DFT results

[DFT-r2SCAN] ScGe3 (space group Cmcm): heat capacity at 50 K and constant volume = 27.6 J/(mol K), heat capacity at 100 K and constant volume = 64.8 J/(mol K), heat capacity at 200 K and constant volume = 88.4 J/(mol K), heat capacity at 298 K and constant volume = 94.4 J/(mol K), heat capacity at 600 K and constant volume = 98.4 J/(mol K), heat capacity at 1000 K and constant volume = 99.2 J/(mol K)
[DFT-r2SCAN] Al₈Cu₄Dy (space group I4/mmm, no. 139): heat capacity at 50 K and constant volume = 56 J/(mol K), heat capacity at 100 K and constant volume = 161 J/(mol K), heat capacity at 200 K and constant volume = 261 J/(mol K), heat capacity at 298 K and constant volume = 292 J/(mol K), heat capacity at 600 K and constant volume = 316 J/(mol K), heat capacity at 1000 K and constant volume = 321 J/(mol K)
[DFT-r2SCAN] RhEuSr₃O₆ (space group R3̄c, no. 167): heat capacity at 50 K and constant volume = 43 J/(mol K), heat capacity at 100 K and constant volume = 112 J/(mol K), heat capacity at 200 K and constant volume = 195 J/(mol K), heat capacity at 298 K and constant volume = 231 J/(mol K), heat capacity at 600 K and constant volume = 262 J/(mol K), heat capacity at 1000 K and constant volume = 270 J/(mol K)
[r²SCAN+rVV10] beta-zirconium nitride bromide (ZrNBr): heat capacity at 50 K and constant volume = 13.8 J/(mol K), heat capacity at 100 K and constant volume = 33.0 J/(mol K), heat capacity at 200 K and constant volume = 51.9 J/(mol K), heat capacity at 298 K and constant volume = 61.2 J/(mol K), heat capacity at 600 K and constant volume = 70.5 J/(mol K), heat capacity at 1000 K and constant volume = 73.2 J/(mol K)